SnPtS2Te2 [Imm2], -1% [010] uniaxial strain
functional: r²SCAN
distance from Sn to its farthest first-shell neighbor: 2.904 Å
average transverse strain: 0.256 %